Computed values

| crystal | space group | system | method | remark | result |
|---|---|---|---|---|---|
| La2CuAg3Sn4 | P-4m2 | - | r2SCAN | - | electronic density of states N(EF) with SO coupling 0.37 per eV per atom |
| Sr3GaP3 | Cmce, No. 64 | p-type conduction | HSE06 with spin–orbit coupling | - | S (600 K, doping 1e+18 cm⁻³) 626 μV K⁻¹; S (600 K, doping 1e+19 cm⁻³) 429 μV K⁻¹; S (600 K, doping 1e+20 cm⁻³) 244 μV K⁻¹; S (600 K, doping 1e+21 cm⁻³) 100 μV K⁻¹ |
| PtIn4 | Im-3m, No. 229 | - | TPSS | doubtful | average DOS within approximately ±0.2 eV of the Fermi level 0.552 states/eV per atom |
| MgMnTiS4 | Imma, No. 74 | - | r2SCAN | - | maximum phonon frequency 386 cm^-1; centroid of the phonon DOS 213 cm^-1; ΘD from the first moment of the phonon DOS 409 K; width of the largest phonon bandgap 27 cm^-1; vibrational zero-point energy 39.6 meV atom⁻¹; cV(298 K) 0.619 kJ/(kg K) |
| Cs2NaCdF6 | Fm-3m, No. 225 | under an applied pressure of 4 GPa | vdW-DF-C09 | doubtful: a missing or small moment may come from starting with too little spin, or none | calculated VBM–CBM gap 0.00 eV |
| P63/mmc BN(0001)/Fddd BaAu2P4(011) interface | - | - | r2SCAN+rVV10 with HSE06 band edges | - | valence band offset Ev(BN) − Ev(BaAu2P4) -2.18 eV; conduction band offset Ec(BN) − Ec(BaAu2P4) 2.57 eV |
| Au3InSb2 | I4/mmm, No. 139 | - | r2SCAN | - | average volume per atom 23.2 Å^3/atom |
| Ta7WSi16(103) | F222, No. 22 | - | RPBE | - | RPBE adsorption energy of H -0.12 eV; RPBE adsorption energy of N -0.65 eV; difference in energy of adsorption (H minus N) at the GGA-RPBE level 0.53 eV |
| Zr5Si3O | P63/mcm | face: (0 0 1) | r2SCAN | - | weighted surface energy γ̄ (Wulff shape) 1.97 J/m2; surface area fraction of the dominant form on the equilibrium crystal shape 42 %; flatness of the minimum-surface-energy crystal shape 1.23; crystal elongation from the Wulff construction 1; sphericity of the Wulff shape 0.97; formation energy of a 5-nanometer particle -1.133 eV atom⁻¹ |
| CsK3Te2 | Pmc21 | - | r2SCAN+rVV10 | - | formation enthalpy -1.23 eV atom⁻¹ |
| NdCuO2 | R-3m, No. 166 | - | r2SCAN shifted to the HSE06 gap | - | long-wavelength limit of the optical refractive index n∞ 2.05; electronic contribution to the dielectric constant 4.21; refractive index at a wavelength of 589 nm 2.14; birefringence in the long-wavelength limit 0.133; Δn at 589 nm 0.168; Abbe number 16 |
| MnFe2Sn3 | Cmmm, No. 65 | - | r2SCAN | - | average volume per atom 18.7 Å^3/atom |